At the HSE06 level, Ba3CdTi4O12 (Im-3m, #229) shows an optical dielectric constant of 5.56, a lowest zone-centre optical mode frequency of -194 1/cm and an ω_max(Γ) with LO–TO splitting of 767 1/cm.

At the r²SCAN+rVV10 level, Co2Sc2Se5 (P-1, #2) shows a magnetic moment of 0.00 μ_B/atom.